[r2SCAN] ScMnB4 in Pbam, dilute Cu solute: enthalpy of solution of Cu = 0.57 eV, enthalpy of dissolution per Cu atom at saturation = 0.57 eV, change in crystal volume on incorporating a single copper impurity = 1.3 Å³, heat of solution at saturation minus that from the element = 0.00 eV
[r2SCAN] orthorhombic PaBN in #63, Cu in dilute solid solution: enthalpy of solution of Cu = 1.70 eV, enthalpy of dissolution per Cu atom at saturation = 1.70 eV, change in crystal volume on incorporating a single copper impurity = 8.7 Å³, heat of solution at saturation minus that from the element = 0.00 eV